{"formula": "Rb2GeBr6", "sg": "Fm-3m", "xc": "r2SCAN+rVV10", "rubidium electric field gradient (Vzz) [×10²¹ V/m²]": 0.00, "germanium electric field gradient (Vzz) [×10²¹ V/m²]": 0.00, "bromine electric field gradient (Vzz) [×10²¹ V/m²]": 42.5, "EFG asymmetry parameter η at the Br site": 0.00, "Br quadrupolar coupling magnitude [MHz]": 318, "highest zero-field quadrupole resonance frequency of the Br nuclei [MHz]": 159}
{"formula": "A15 V3Ga", "sg": "Pm-3n", "xc": "rVV10", "remark": "doubtful", "highest spin moment of any atom [μ_B]": 0.098}
{"formula": "monoclinic LaTaO₄ (100) with a fluorite CaF₂ (110) overlayer", "xc": "r2SCAN+rVV10", "work of separation W_sep [J m-2]": 1.73, "shortest interatomic distance across the interface [Å]": 2.29, "interface dipole Δ [eV]": -0.754}
{"formula": "Ag2ZnSiSe2Te2", "sg": "C2", "xc": "DFT-PBEsol", "G_Hill [GPa]": 17.06, "E_VRH [GPa]": 46.30, "Poisson's ratio (Voigt–Reuss–Hill average)": 0.357, "longitudinal wave velocity of the polycrystalline aggregate [km s⁻¹]": 3.656, "polycrystalline transverse sound velocity [km s⁻¹]": 1.724}
{"formula": "Ir₉VW₂", "sg": "P4/mmm", "xc": "DFT (r2SCAN)", "worst-axis ρ0λ [×10⁻¹⁶ Ω m²]": 12.6, "transport spin polarization Pt [%]": -2}
{"formula": "ordered Ba₀.₅Sr₀.₅Te", "sg": "R3̄m", "case": "+3% axial strain in the [112̄0] direction", "xc": "hybrid DFT (HSE06)", "min. optical phonon freq. at Γ (imag. as negative) [1/cm]": 74.28}
{"formula": "Ti₃₃.₃₃O₆₆.₆₇ glass", "case": "Ti-site Zr (ZrTi), average over sites", "xc": "hybrid DFT (HSE06)", "remark": "this method failed its lab check; a learned potential made the glass; the carrier often lies away from the defect", "acceptor ionization energy (0/-) [eV]": 3.55, "(0/-) level's depth below the conduction band minimum [eV]": 0.69}
{"formula": "MnS₄Ti", "sg": "P2/m", "xc": "r2SCAN+rVV10", "manganese electric field gradient (Vzz) [×10²¹ V/m²]": -1.55, "EFG asymmetry parameter η at the Mn site": 0.97, "Mn quadrupolar coupling magnitude [MHz]": 12.3, "highest zero-field quadrupole resonance frequency of the Mn nuclei [MHz]": 3.28, "titanium electric field gradient (Vzz) [×10²¹ V/m²]": -1.41, "EFG asymmetry parameter η at the Ti site": 0.39}
{"formula": "CuLaP₂", "sg": "P4/nmm", "xc": "DFT (r2SCAN)", "band center ε_3p − EF of occupied P states [eV]": -3.04}
{"formula": "scheelite-type LuO₄V", "sg": "I4₁/a", "case": "temperature: 300, grain: 20", "experiment": "LuO4V (I41/amd): thermal conductivity 8 W/(m K) (single crystal, along c, undoped, approximate literature average)", "xc": "DFT-PBEsol", "c-axis lattice thermal conductivity at room temperature (BTE, PBEsol) [W m-1 K-1]": 4.93}
{"formula": "La₅SiSn₂", "sg": "Pbam", "xc": "DFT (r2SCAN)", "net μ_spin (SOC) [μB per formula unit]": 2.69}
{"formula": "PSbSr₂Zn", "sg": "Cmc2₁", "case": "electrons", "xc": "r2SCAN+SOC", "remark": "The undoped crystal's own electrons and holes change the coefficient by 10 μV/K or more up to 10¹⁹ per cm³ at 600 K and up to 10¹⁹ at 900 K, and the second set's often at heavier doping and lower temperature too. Those values, of which some even have their sign reversed, hang on the gap, and on giving electrons and holes the same relaxation time. r2SCAN usually makes a gap too narrow. HSE06 gives these bands a gap of 0.62 eV", "thermoelectric power at 600 K and a carrier density of 1e+18 cm⁻³ [μV K⁻¹]": -36, "thermoelectric power at 600 K and a carrier density of 1e+19 cm⁻³ [μV K⁻¹]": -340, "thermoelectric power at 600 K and a carrier density of 1e+20 cm⁻³ [μV K⁻¹]": -171, "thermoelectric power at 600 K and a carrier density of 1e+21 cm⁻³ [μV K⁻¹]": -35}